| Compound | Space group | System | Theory | Remark | Result |
|---|---|---|---|---|---|
| orthorhombic Rb₂Se₃ | Cmc2₁, no. 36 | n-type conduction | HSE06+SOC | - | Seebeck coefficient at 900 K (doping 1e+18 per cm³) -606 μV/K; Seebeck coefficient at 900 K (doping 1e+19 per cm³) -408 μV/K; Seebeck coefficient at 900 K (doping 1e+20 per cm³) -216 μV/K; Seebeck coefficient at 900 K (doping 1e+21 per cm³) -56 μV/K |
| triclinic RhCo₃Ca₆O₁₂ | P1̄, no. 2 | - | r2SCAN+U shifted to the HSE06 gap | - | refractive index at 589 nm (at 53° from a) 0.75; refractive index at 589 nm (at 43° from c) 2.08; refractive index at 589 nm (at 33° from b) 2.14 |
| monoclinic W₂NbS₃Te₂Se | Cm, no. 8 | - | rVV10 | - | density of states within about 0.2 eV of the Fermi level 0.403 states/eV per atom |
| rhombohedral Pm₆TeO₁₂ | R3̄, no. 148 | - | HSE06 | 4f levels left out | calculated least direct gap 4.56 eV; calculated band gap with spin-orbit coupling 4.37 eV; calculated least direct gap with spin-orbit coupling 4.55 eV |
| tetragonal Pd₆ZrMg | P4/mmm, no. 123 | - | r²SCAN | - | shear modulus 58.9 GPa; Young's modulus 157 GPa; Poisson ratio 0.33; density 10 g/cm³; hydrostatic bulk modulus 159 GPa; universal anisotropy index 1.4 |
| tetragonal Sn₂Ir₂Ti₂LiNa | P4̄m2, no. 115 | - | WC | - | median energy of the optical transitions 2.756 eV |
| ZnIn2Te3Se | P1 | Mg on In's site, site 1a at 0.48 0.52 1.0, in the growth that favours it most | r2SCAN+rVV10 with HSE06 band edges | - | formation energy with Fermi level in mid gap 0.66 eV |
| trigonal Bi₂Pb₂Te₂Se₃ | P3̄m1, no. 164 | scheme: MBD-FI, parts: layers | HSE06+TS (on r2SCAN+rVV10's structures) | - | exfoliation energy in HSE06+TS 16.2 meV/Å² |
| B11 TiAu | P4/nmm | - | r2SCAN+SOC | - | density of states within about 0.2 eV of the Fermi level 0.509 states/eV per atom; mean Fermi velocity 4.314 10⁵ m/s |
| orthorhombic MnLa₃Se₆ | Cmc2₁, no. 36 | - | r2SCAN+rVV10 | - | states at the Fermi level 0.45 per eV per atom |
| hexagonal ZnV₄GeN₂ | P6̄m2, no. 187 | - | r²SCAN | - | elastic constant (C11) 256 GPa; elastic constant (C12) 54.5 GPa; elastic constant (C13) 84.7 GPa; elastic constant (C33) 262 GPa; elastic constant (C44) 104 GPa |
| cubic Ge₃As₄ | P4̄3m, no. 215 | - | r²SCAN | - | quadrupole coupling size (As) 68.8 MHz; highest NQR line (As) 34.4 MHz |
| monoclinic In₂FeLi₃O₆ | C2/m, no. 12 | - | HSE06 | - | calculated band gap 3.68 eV |
| orthorhombic Ni₄Co₂Fe₃Mn | Pmm2, no. 25 | - | HSE06 | - | magnetic moment 2.00 μB per atom |
| HfO2 | Pbcn | - | a calculation of effective masses (r2SCAN on HSE06's structure, without spin-orbit coupling) | - | mean hole mass 3.08 mₑ; hole mass in the lightest direction 2.41 mₑ; hole mass in the heaviest direction 3.81 mₑ; density-of-states mass of the holes 7.51 mₑ; holes' distance to the next band at their edge 0.01 eV; holes' least distance to the next band, among the states near their edge 0.00 eV |
| tetragonal Ti₂Cu₂Tb₂Ba₂O₁₁ | P4/mmm, no. 123 | - | r²SCAN | - | Neel temperature without 4f moments 226 K; mean field temperature without 4f moments 385 K; Curie Weiss temperature without 4f moments -319 K; magnon bandwidth 444 meV; fastest magnon speed 140 km/s |
| Pd5In3 | Pbam | (041) surface | r²SCAN | - | work function 4.61 eV |
| monoclinic TaAlCaO₅ | C2/c, no. 15 | Li_Ca defect | r2SCAN with HSE06 band edges | - | transition level above valence band (0/-1) 1.26 eV; transition level below conduction band (0/-1) 4.28 eV |
| Y2IrPtC | P4/mmm | - | r²SCAN | - | nearest neighbours (Ir–C) 1.90 Å; nearest neighbours (Y–C) 2.49 Å; nearest neighbours (Y–Pt) 3.13 Å |
| tetragonal cobaltous fluoride | P4₂/mnm, no. 136 | at a temperature of 600 K | r2SCAN+U | - | cubic forces at classical thermal displacements percent of harmonic 30; four phonon percent of heat carrying phonons scattering 21; tunnelling percent of conductivity 10 |
| Cs2NaAlP2 | Ibam | - | r2SCAN+rVV10 | - | formation energy -0.72 eV per atom |
| tetragonal AlInIr₂ | P4/mmm, no. 123 | - | r²SCAN | - | permittivity at 633 nm (ε1) 0.43; permittivity at 633 nm (ε2) 12 |
| β-Li2SO4 | P21/c | - | r²SCAN | - | elastic constant (C44) 19.1 GPa; elastic constant (C55) 17.4 GPa; elastic constant (C66) 17.3 GPa; elastic constant (C15) -2.5 GPa; elastic constant (C25) -2.8 GPa; elastic constant (C35) 0.9 GPa |
| rhombohedral ULa₆O₁₂ | R3̄, no. 148 | - | r2SCAN's bands fitted to HSE06's (with spin-orbit coupling) | - | band gap of the bands used, in HSE06 with spin-orbit coupling 3.61 eV |
| tetragonal gallium(III) arsenate | I4̄, no. 82 | - | HSE06 | - | calculated smallest direct gap 5.793 eV |
| Ag3O | P-31m | - | r²SCAN | - | unscreened plasma energy of free electrons 1.76 eV; least unscreened plasma energy over polarisations 1.60 eV; interband onset 0.34 eV; sunlight absorbed by an opaque piece 60 %; daylight through a 10 nm film 35 %; width of hyperbolic range 0.00 eV |
| 1L-GaTe/1L-HfNCl | - | - | r2SCAN+rVV10 with HSE06 band edges | this method failed a lab check: barrier for holes | hole barrier from the lower sheet into the upper -1.888 eV |
| tetragonal Bi₂Pd₄Sr | P4₂/mnm, no. 136 | - | r²SCAN | - | density 10.30 g/cm³; energy above competing phases 37 meV/atom; cohesive energy 3.72 eV/atom; states at Fermi level 0.41 per eV per atom |
| monoclinic TlNaAs₂O₆ | C2/c, no. 15 | - | r²SCAN | - | field gradient Vzz (Na) -2.21 ×10²¹ V/m²; field gradient's asymmetry (Na) 0.11; quadrupole coupling size (Na) 5.55 MHz; highest NQR line (Na) 2.78 MHz; field gradient Vzz (Tl) 3.23 ×10²¹ V/m²; field gradient's asymmetry (Tl) 0.61 |
| orthorhombic RuNb₂Zr | Immm, no. 71 | - | r²SCAN | - | electrons per atom (filled shells, Zr 4d) 2.9; band centre from the Fermi level (filled shells, Zr 4d) -2.43 eV; electrons per atom (filled shells, Nb 4d) 4.2; band centre from the Fermi level (filled shells, Nb 4d) -2.10 eV; electrons per atom (filled shells, Ru 4d) 7.3; band centre from the Fermi level (filled shells, Ru 4d) -2.82 eV |
| amorphous Ge31Sb7Te32Se30 | - | - | r2SCAN+rVV10 | a learned potential made the glass | density 5.02 g/cm³ |
| UIr2Ge2 | P4/nmm | no spin | r²SCAN | - | formation energy -0.49 eV per atom |